First-principles data

BiGaO3 (R3c)
functional: hybrid DFT (HSE06)
theoretical electronic band gap: 4.3 eV

Ca2CuLaSe4 (Cmcm)
functional: hybrid DFT (HSE06)
theoretical electronic band gap: 1.6 eV

nickeline (AsNi), nonmagnetic calculation
functional: r²SCAN+rVV10
theoretical electronic band gap: 0.0 eV
measured: AsNi (niccolite, P63/mmc): band gap 0 eV (metallic, no gap)

CuOPU (P4/nmm)
functional: DFT (r2SCAN)
theoretical electronic band gap: 0.2 eV

BCu2GaS4 (I-42m)
functional: hybrid DFT (HSE06)
theoretical electronic band gap: 1.9 eV

AuRh (I41/amd), lattice fixed to that of RhPt
functional: PBEsol+DMFT
theoretical electronic band gap: 0.0 eV

AgBa2Sr (R3m), (11-20) facet, 6.8 Å thick film
functional: DFT-PBEsol
theoretical electronic band gap: 0.0 eV

IrNaNdO6Pb (P21)
functional: hybrid DFT (HSE06)
remark: 4f levels left out
theoretical electronic band gap: 1.3 eV

LaTeF (P4/nmm)
functional: hybrid DFT (HSE06)
theoretical electronic band gap: 1.3 eV

Tb2PdO4 (P21/c)
functional: hybrid DFT (HSE06)
remark: 4f levels left out
theoretical electronic band gap: 1.8 eV

Ga2NAs (P3m1), +1.5% biaxial strain in the (11-20) plane, other dimensions held
functional: hybrid DFT (HSE06)
remark: doubtful: the cell isn't fully relaxed
theoretical electronic band gap: 0.0 eV

NpO5Tl4 (I4/m)
functional: hybrid DFT (HSE06)
theoretical electronic band gap: 2.4 eV